Simulation summary

## Mg3HgTeSe3 in Ima2
SCAN results
remark: doubtful: it includes the strain energy of another functional's geometry
configurational energy (R3m ordering taken as zero): 3.469 meV atom⁻¹